DFT results

Formula; Space group; System; Method; Remark; Result
gallium antimonide–InAsSb (Sb content 31.25%) heterointerface, coherently strained to (001)-oriented InAs; -; -; HSE06 + SOC; -; "hole barrier from the first layer into the second 0.216 eV; calculated first layer's gap 0.610 eV"
B3Cl6H6N3; Pnma; -; r2SCAN+rVV10; -; energy of formation -0.98 eV/atom
zirconium(10-11)/Ga4GeO8(20-1) junction, coincidence cell 2; -; -; r2SCAN+rVV10; this method failed a lab check: work of separation; work of separation 1.75 J/m²
La-Cu-Bi compound La3Cu3Bi4; I-43d; temperature: 300, bands: hse06, carriers: holes, doping: 19; AMSET without the carriers' screening of phonons (r2SCAN's bands fitted to HSE06's, with spin-orbit coupling); -; "mobility of holes at 300 K by AMSET 294 cm²/(V s); mobility of holes at 300 K by AMSET along the second-best axis 294 cm²/(V s); share of polar phonons in the pure crystal's scattering of holes at 300 K 96 %; rate at which polar phonons scatter holes in the pure crystal at 300 K 11.5 per ps; mobility with 10¹⁹ holes per cm³ at 300 K by AMSET 204 cm²/(V s); conductivity with 10¹⁹ holes per cm³ at 300 K by AMSET 327 S/cm"
cesium copper zirconium selenide CsCuZrSe3; Cmcm; -; r2SCAN and r2SCAN+rVV10; -; "electronic permittivity 8.53; ionic permittivity 63.8; refractive index 2.92; birefringence 1.050; reflectance below the gap 0.240; electronic polarisability 27.0 Å³ per formula unit"
FeCoPI; Pmm2; sheet, 3 layers; LDA; -; density of states within about 0.2 eV of the Fermi level 0.597 states/eV per atom
Ti-Hf-Au compound TiHfAu; P4/nmm; -; HSE06; -; volume 18.9 Å³/atom
thallium silver tin fluoride TlAgSnF6; P312; -; r2SCAN; -; energy of formation -2.25 eV/atom
hafnium zirconium nitride Hf3ZrN4; Cmmm; -; r2SCAN; -; "shear modulus 165 GPa; Young's modulus 413 GPa"
HgBeS2; I-42d; electrons; r2SCAN + SOC; -; "Seebeck coefficient at 300 K (doping 1e+18 per cm³) -318 μV/K; Seebeck coefficient at 300 K (doping 1e+19 per cm³) -140 μV/K; Seebeck coefficient at 300 K (doping 1e+20 per cm³) -40 μV/K"
silver calcium gallium selenide AgCa2GaSe4; I-42m; -; PET-OMat-S+D3(BJ) (machine-learned potential); -; lowest optical phonon at the zone centre (negative if imaginary) 30.90 cm⁻¹
SSe2Th2; R-3m; -; rev-vdW-DF2; -; net moment 0.00 μB/atom
BaLaIO6; P312; -; r2SCAN shifted to the HSE06 gap; -; "onset of direct absorption at 1 per μm 4.74 eV; calculated onset above band gap 0.85 eV; onset of direct absorption at 10 per μm 5.24 eV; direct absorption at 589 nm 0.00 per μm; efficiency of an ideal solar cell 0.5 μm thick by direct absorption 0.0 %"
manganese gallium germanide MnGaGe; P4/nmm; In at infinite dilution; r2SCAN; it replaces Ga; "heat of solution at saturation 0.19 eV; change of volume 9.2 Å³ per solute atom"
Sr-Ga-Sn compound Sr2Ga3Sn; Fmmm; -; r2SCAN; -; "field gradient Vzz (Sn) -7.78 ×10²¹ V/m²; field gradient's asymmetry (Sn) 0.10"
Nb-Sn compound Nb4Sn3; I4/mmm; neutral V_Sn defect (14-fold site), in the niobium-rich limit, using a cell of 35 atoms; HSE06; doubtful: it includes the strain energy of another functional's geometry; defect formation energy 2.20 eV